First-principles data

Cd3Sn3S2Se4 in P-3m1 by PET-OMat-S (machine-learned potential) → cell volume per atom 24.7 Å3/atom
Bi3GaS3Te3 in Pm by rev-vdW-DF2 → cell volume per atom 29.6 Å3/atom